{"compound": "Ir1 La2 O6", "space_group": "P21/c", "method": "r²SCAN with the gap of HSE06, with independent particles", "film k at 248 nm": 0.25, "refractive index n of the film at 248 nm": 1.78}